First-principles data

| Compound | Symmetry | Functional | Result | experiment |
|---|---|---|---|---|
| BiAs2S4 | No. 1 | r2SCAN and r2SCAN+rVV10 | highest linear electro-optical (Pockels) coefficient 17.9 pm/V; maximum electro-optic figure of merit n³r 563 pm/V; max. EO figure of merit n³r/εr (εr parallel to the field) 21.1 pm/V | - |
| Ti2ZrPb3O9 | No. 25 | DFT (r2SCAN) | highest linear electro-optical (Pockels) coefficient 35.4 pm/V; maximum electro-optic figure of merit n³r 491 pm/V; max. EO figure of merit n³r/εr (εr parallel to the field) 7.82 pm/V | - |
| MoO2Br2 | No. 9 | r2SCAN and r2SCAN+rVV10 | highest linear electro-optical (Pockels) coefficient 15.4 pm/V; maximum electro-optic figure of merit n³r 189 pm/V; max. EO figure of merit n³r/εr (εr parallel to the field) 22.1 pm/V | - |
| Cd3Te2Se | No. 9 | r2SCAN and r2SCAN+rVV10 | highest linear electro-optical (Pockels) coefficient 5.84 pm/V; maximum electro-optic figure of merit n³r 114 pm/V; max. EO figure of merit n³r/εr (εr parallel to the field) 11.0 pm/V | - |
| WCu2Se4 | No. 111 | r2SCAN and r2SCAN+rVV10 | highest linear electro-optical (Pockels) coefficient 1.56 pm/V; maximum electro-optic figure of merit n³r 24.8 pm/V; max. EO figure of merit n³r/εr (εr parallel to the field) 3.41 pm/V | - |
| GaNaCl4 | No. 19 | r2SCAN and r2SCAN+rVV10 | highest linear electro-optical (Pockels) coefficient 0.40 pm/V; maximum electro-optic figure of merit n³r 1.77 pm/V; max. EO figure of merit n³r/εr (εr parallel to the field) 0.32 pm/V | - |
| CdMg2TeSe2 | No. 36 | r2SCAN and r2SCAN+rVV10 | highest linear electro-optical (Pockels) coefficient 1.52 pm/V; maximum electro-optic figure of merit n³r 18.2 pm/V; max. EO figure of merit n³r/εr (εr parallel to the field) 2.20 pm/V | - |
| Cu2O | No. 141 | DFT (r2SCAN) | highest linear electro-optical (Pockels) coefficient 0.00 pm/V; maximum electro-optic figure of merit n³r 0.00 pm/V; max. EO figure of merit n³r/εr (εr parallel to the field) 0.00 pm/V | - |
| zinc blende CdSe | No. 216 | r2SCAN and r2SCAN+rVV10 | highest linear electro-optical (Pockels) coefficient 4.65 pm/V; maximum electro-optic figure of merit n³r 77.6 pm/V; max. EO figure of merit n³r/εr (εr parallel to the field) 7.86 pm/V; real part of the refractive index 2.556 | CdSe (P63mc): refractive index = 2.5 (300 K) |
| Sr2MgBiP | Cmc21 | r2SCAN and r2SCAN+rVV10 | highest linear electro-optical (Pockels) coefficient 2.55 pm/V; maximum electro-optic figure of merit n³r 63.9 pm/V; max. EO figure of merit n³r/εr (εr parallel to the field) 3.97 pm/V | - |
| half-Heusler ZrNiSn | F-43m | DFT (r2SCAN) | highest linear electro-optical (Pockels) coefficient 1.68 pm/V; maximum electro-optic figure of merit n³r 143 pm/V; max. EO figure of merit n³r/εr (εr parallel to the field) 5.79 pm/V; real part of the refractive index 4.397 | - |
| HgMgSe2 | No. 8 | r2SCAN and r2SCAN+rVV10 | highest linear electro-optical (Pockels) coefficient 10.4 pm/V; maximum electro-optic figure of merit n³r 183 pm/V; max. EO figure of merit n³r/εr (εr parallel to the field) 13.7 pm/V | - |